DFT results

According to r²SCAN with HSE06 band edges, a Ti-on-Mg antisite in MgTi₂O₂(PO₄)₂ in P2₁/c (growth conditions giving the lowest defect formation energy) (remark: further charges may be stable) has a charge-state +2 formation energy (EF at the VB maximum) of -6.50 eV and a charge-state +1 formation energy (EF at the VB maximum) of -3.42 eV.
According to r²SCAN with HSE06 band edges, O on F's site in CaF2 in Pnma (site 4c at 0.48 0.25 0.84, in the growth that favours it most) has a charge-state +3 formation energy (EF at the VB maximum) of -1.01 eV, a charge-state +2 formation energy (EF at the VB maximum) of -1.27 eV, a charge-state +1 formation energy (EF at the VB maximum) of -0.23 eV, a charge-state 0 formation energy (EF at the VB maximum) of 1.48 eV and a charge-state -1 formation energy (EF at the VB maximum) of 5.73 eV.
According to r²SCAN with HSE06 band edges, a Sn-on-Ga antisite in Ga₄SnO₇ in Pmn2₁ (4b site (0.24, 0.68, 0.02), under growth conditions most favorable to the defect) has a charge-state 0 formation energy (EF at the VB maximum) of 1.64 eV and a charge-state -1 formation energy (EF at the VB maximum) of 4.01 eV.
At the r²SCAN with HSE06 band edges level, S on In's site in CaIn2S4 in Cccm (in the growth that favours it most) (remark: further charges may be stable) shows a charge-state +1 formation energy (EF at the VB maximum) of 0.64 eV, a charge-state 0 formation energy (EF at the VB maximum) of 1.69 eV and a charge-state -1 formation energy (EF at the VB maximum) of 2.95 eV.
At the r²SCAN with HSE06 band edges level, a Mg-on-Ti antisite in Mg₂Ti₃O₈ in P6₃mc (growth conditions giving the lowest defect formation energy) (remark: further charges may be stable) shows a charge-state 0 formation energy (EF at the VB maximum) of 3.26 eV, a charge-state -1 formation energy (EF at the VB maximum) of 4.18 eV and a charge-state -2 formation energy (EF at the VB maximum) of 5.85 eV.
According to r²SCAN with HSE06 band edges, a Cu interstitial in silica in C222₁ (growth conditions giving the lowest defect formation energy) has a charge-state +2 formation energy (EF at the VB maximum) of -2.65 eV, a charge-state +1 formation energy (EF at the VB maximum) of -1.58 eV, a charge-state 0 formation energy (EF at the VB maximum) of 3.80 eV and a charge-state -1 formation energy (EF at the VB maximum) of 9.83 eV.
According to r²SCAN with HSE06 band edges, a Mg substitutional on In in Cu₂HgIn₂S₅ in Cm (under growth conditions most conducive to the defect, on the 2a site at (0.79, 0, 0.81)) has a charge-state 0 formation energy (EF at the VB maximum) of 0.55 eV and a charge-state -1 formation energy (EF at the VB maximum) of 0.57 eV.
According to r²SCAN with HSE06 band edges, a S vacancy in RbCu₂VS₄ in Ama2 (4b site (0.25, 0.3, 0.51), under growth conditions most favorable to the defect) (remark: further charges may be stable) has a charge-state +1 formation energy (EF at the VB maximum) of 0.88 eV and a charge-state 0 formation energy (EF at the VB maximum) of 2.05 eV.